Simulation summary

- GeSi3 [P3m1], pressure: 4 GPa: r²SCAN wavenumber of the lowest-lying optical phonon at the Brillouin zone centre (negative if imaginary) 87.67 cm⁻¹, κ_L perpendicular to c at 300 K 95.20 W m-1 K-1; vs measured: Si0.75Ge0.25 (alloy, amorphous): thermal conductivity 0.76 W/(m K) (298 K, sputtered film, out-of-plane)
- Cd2Mg2S3Se [Pmmm]: HSE calculated VBM–CBM gap 0.87 eV